According to r²SCAN, S3ScTb (Cmcm) has an E_form of -2.32 eV atom⁻¹.
At the PET-OMAD-S (machine-learned potential) level, NbP2Ta (P4/mmm) shows a lowest optical phonon frequency at Γ (imaginary shown as negative) of -189.4 cm-1.